Computed values

With r2SCAN+rVV10, we obtain for NaScSe [P4/nmm] a unit cell volume (Z = 2) of 159.8 Å³.